When orthorhombic RhNb₂O₇ [Pnna, no. 52] is calculated with r²SCAN+rVV10, the formation energy is -2.27 eV/atom.

We ran rVV10 on triclinic C₁₀H₈Br₂F₂Sb₂Pt [P1̄, no. 2] and found that its formation energy is -0.09 eV/atom.

When rhombohedral AuSnS₂ [R3̄m, no. 166] is calculated with r²SCAN+rVV10, the formation energy is -0.22 eV/atom.

When monoclinic MnSc₂S₄ [C2/m, no. 12] is calculated with DFT-r2SCAN, the formation energy is -1.87 eV/atom.